Q: What does MACE-MPA-0 (machine-learned potential) give for BaSrSi (Pnma)?
A: The unit cell volume (Z = 4) is 425.8 Å³ and the volume per atom is 35.48 Å³.

Q: What does DFT-r2SCAN give for Yb₃InN₂ (P6₃/mmc)?
A: The unit cell volume (Z = 2) is 231.5 Å³.

Q: What does r2SCAN+rVV10 give for FrKPo2 (P-6m2)?
A: The unit cell volume is 210.6 Å³ and the number of atoms in the cell is 4.

Task: estimate the r2SCAN+U result for CaCuMnO₄ (Pmc2₁).
Answer: unit cell volume (Z = 4) 287.0 Å³

Q: What does DFT-r2SCAN give for CuPN₂ (R3̄m)?
A: The unit cell volume (hexagonal axes) is 107.4 Å³ and the number of atoms in the cell is 12.

Task: estimate the DFT-r2SCAN result for HfZr₃C₃N (R3m).
Answer: unit cell volume (hexagonal axes) 304.6 Å³ and number of atoms in the cell 24

Q: What does r2SCAN+rVV10+SOC give for MgSc₂In (Cmcm)?
A: The unit cell volume is 354.9 Å³ and the number of formula units Z is 4.

Task: estimate the PET-OMat-S (machine-learned potential) result for Fe2CuAl2Ga (I4/mmm).
Answer: unit cell volume 296.4 Å³ and number of atoms in the cell 24

Task: estimate the SevenNet-0 (machine-learned potential) result for ilmenite-type manganese metagermanate (R3̄).
Answer: unit cell volume (hexagonal axes) 327.6 Å³, number of atoms in the cell 30 and volume per atom 10.92 Å³

Task: estimate the DFT-PBEsol result for KCdTlCl₆ (P312).
Answer: unit cell volume 269.3 Å³, number of atoms in the cell 9 and volume per atom 29.92 Å³

Q: What does DFT-PBE give for Zr₂WFe₃ (P6₃/mmc)?
A: The unit cell volume is 184.0 Å³, the number of atoms in the cell is 12 and the volume per atom is 15.33 Å³.

Task: estimate the r2SCAN+rVV10 result for CsAgTe (I4/mmm).
Answer: unit cell volume (24 atoms) 1180 Å³

Task: estimate the r2SCAN+U result for SrCoPoO₅ (C2/c).
Answer: unit cell volume (Z = 4) 473.6 Å³ and volume per atom 14.80 Å³

Task: estimate the DFT-r2SCAN result for Na6Si2O7 (P1).
Answer: unit cell volume 205.3 Å³ and number of atoms in the cell 15

Task: estimate the DFT-r2SCAN result for NaPN₂ (Pna2₁).
Answer: unit cell volume (16 atoms) 172.8 Å³ and volume per atom 10.80 Å³

Q: What does DFT-r2SCAN give for Rb₃RhO₃ (Cmcm)?
A: The unit cell volume is 617.4 Å³ and the number of atoms in the cell is 28.